Computed values

DFT (r2SCAN) predicts that weberite Ca2Sb2O7 (for T = 300 K) has a median phonon MFP for thermal transport of 14 nm, a median speed of heat-carrying phonons of 3.6 km/s and a median phonon lifetime (heat-carrying modes) of 4.5 ps.
DFT (r2SCAN) predicts that Mg2InAlO5 [R3m, rhombohedral] has a mass density of 4.41 g/cm^3 and a cohesive energy of 5.35 eV atom⁻¹.
HSE06 + SOC gives hole carriers in YGaO3 [C2/c, monoclinic] a thermoelectric power (TEP) at 900 K with doping of 1e+18 per cubic centimetre of 754 μV K⁻¹, a thermoelectric power (TEP) at 900 K with doping of 1e+19 per cubic centimetre of 555 μV K⁻¹, a thermoelectric power (TEP) at 900 K with doping of 1e+20 per cubic centimetre of 358 μV K⁻¹ and a thermoelectric power (TEP) at 900 K with doping of 1e+21 per cubic centimetre of 165 μV K⁻¹.
hybrid DFT (HSE06) predicts that CoIn2GeO6 [R3, rhombohedral] has a computed smallest valence-to-conduction band separation at the same k-point of 2.57 eV.
DFT (r2SCAN) predicts that AgRuO3 [Pmmm, orthorhombic] (remark: The state that began with all its spins parallel has lost its moments, and lies 55 meV per spin above this order in r2SCAN, which is far less than parallel spins do in the model. So its spins don't follow the model, and none of these values can be relied on) has a Curie–Weiss temperature of -213 K.
DFT (r2SCAN) gives Sc4SnC2Sb [P-6m2] an unscreened Drude plasma energy of 4.54 eV, a smallest principal Drude plasma energy ħω_p of 0.81 eV, a lowest bulk plasmon energy of 14.33 eV, a −ε′/ε″ (633 nm) of 0.01 and a solar absorptance at zero transmittance of 46 %.
DFT (r2SCAN) gives AgWO4 [P2/c, monoclinic] a mean atomic volume of 12.6 Å3/atom.
ensemble Monte Carlo (on r²SCAN's valleys corrected by HSE06) predicts that Cu2MgSiSe3S [Cm, monoclinic] has an electron velocity roll-off from the peak field Ep to 2E_p of 27 %, an electron peak velocity v_peak of 1.51 10⁷ cm/s, a field E at which electron vd reaches 90% of v_max of 27 kV/cm, an electron mobility parallel to the electric field (Monte Carlo) of 790 cm²/(V s), an electron peak-velocity field of 38 kV/cm and an average electron energy at 100 kV/cm of 0.409 eV.
PET-OMat-S (machine-learned potential) predicts that SrAgSn3 [I4mm, tetragonal] has a stiffness matrix element C11 of 49.37 GPa, a stiffness matrix element C12 of 51.93 GPa, a stiffness matrix element C13 of 36.20 GPa, a stiffness matrix element C33 of 63.43 GPa and a stiffness matrix element C44 of 9.36 GPa.
DFT (r2SCAN) predicts that La3SnO2(001) [I4/mmm, tetragonal] (half a layer of La termination above O) has a work function Φ of 2.51 eV.
LDA (VWN) predicts that NiCo6Ge [P-6m2] has a net spin moment of 1.11 μB per atom.
r²SCAN+rVV10 gives C12H20N6O8S2Zn [C2/m, monoclinic] a mean atomic volume of 10.3 Å3/atom.